Calculated properties

ThCr2Si2-type Co2LaP2 | PBE | unit cell volume 160.2 Å³ | number of atoms in the cell 10
BaHfSe3 (Pbca) | r²SCAN+rVV10 | cell volume 1132 Å³ | number of formula units Z 8 | volume per atom 28.30 Å³
Br6Na2Sn (P-31m) | r²SCAN+rVV10 | cell volume (Z = 1) 278.1 Å³ | volume per atom 30.90 Å³
Br6Cs3RbTl2 (C2/m) | r²SCAN+rVV10 | cell volume 1004 Å³ | number of formula units Z 2
Ti2O3 (titanium(III) oxide) (Fddd) | r2SCAN | unit-cell volume (80 atoms) 844.0 Å³
BaKO6Ta2 (Fm-3m) | vdW-DF3-opt1 | volume of the unit cell 524.4 Å³ | number of formula units Z 4
SiTiY (P4/nmm) | MACE-MPA-0 (machine-learned potential) | unit cell volume 121.8 Å³ | number of atoms in the cell 6
AuNb6Pt (Pm-3) | r2SCAN | unit cell volume (Z = 1) 139.9 Å³ | volume per atom 17.49 Å³
rock salt calcium selenide (Fm-3m) | PBE+D3 | unit cell volume 202.2 Å³ | number of formula units Z 4 | volume per atom 25.28 Å³
ZrCd (P4/nmm) | PET-OMat-S (machine-learned potential) | cell volume V 88.89 Å³ | number of atoms in the cell 4
BPO4 (C2) | PBEsol | conventional cell volume 375.4 Å³ | number of atoms in the cell 36 | volume per atom 10.43 Å³
TiNbAu (P-3m1) | PET-OMAD-S (machine-learned potential) | unit cell volume (Z = 2) 99.11 Å³
S2Sb2Te (R-3m) | r²SCAN+rVV10 | cell volume (hexagonal axes, Z = 3) 404.7 Å³ | volume per atom 26.98 Å³
Cd2MgSb2 (I4_1/acd) | r²SCAN+rVV10 | conventional cell volume 4757 Å³ | number of formula units Z 32
B4Fe3LuO12 (R32) | PBE+U | unit cell volume (hexagonal axes) 606.6 Å³ | number of formula units Z 3 | volume per atom 10.11 Å³
BaMn2N2 (P21/c) | r2SCAN | cell volume V (Z = 2) 169.1 Å³
MgSb4Zn5 (P-42m) | PBE | cell volume 264.6 Å³ | number of formula units Z 1
NiTe5 (Cmmm) | r²SCAN+rVV10 | unit cell volume (Z = 2) 352.4 Å³
InTi3Zn2 (P4/mmm) | HSE06 | unit-cell volume 99.48 Å³ | number of atoms in the cell 6 | volume per atom 16.58 Å³
Cd3HgO4 (Pmmm) | HSE06 | unit-cell volume 106.7 Å³ | number of formula units Z 1
Na4SnS4 (sodium tetrathiostannate) (P-42_1c) | PBE | unit cell volume 441.0 Å³ | number of formula units Z 2 | volume per atom 24.50 Å³
Ru4Sb12Th (Im-3) | r2SCAN | conventional cell volume (Z = 2) 808.9 Å³
Cd2SCl2 (P-3m1) | rev-vdW-DF2 | unit cell volume 115.3 Å³ | number of formula units Z 1 | volume per atom 23.06 Å³
Sn4SeTe3 (R-3m) | r2SCAN | conventional cell volume (hexagonal axes) 743.2 Å³ | number of formula units Z 3
Ag2C6Se5Sr4 (P-1) | r²SCAN+rVV10 | cell volume V (17 atoms) 351.0 Å³
WMoS4 (P-6m2) | r²SCAN+D3(BJ) | volume of the conventional unit cell 107.5 Å³ | number of formula units Z 1
Ba4SrZn5 (P4/mmm) | r2SCAN | cell volume 329.4 Å³ | number of formula units Z 1 | volume per atom 32.94 Å³
NiSi (nickel monosilicide) (C2) | SevenNet-l3i5 (machine-learned potential) | cell volume V 180.8 Å³ | number of formula units Z 8 | volume per atom 11.30 Å³
Au6HfIn6Zr3 (I-42m) | PBE | unit cell volume 655.1 Å³ | number of formula units Z 2 | volume per atom 20.47 Å³
tetragonal sodium aluminum hydride | HSE06 | volume of the conventional unit cell 274.3 Å³ | number of formula units Z 4
NbO5V (Pnma) | r2SCAN | volume of the conventional unit cell (Z = 4) 461.7 Å³
CuS3V (Pnma) | r2SCAN | conventional cell volume (Z = 4) 360.8 Å³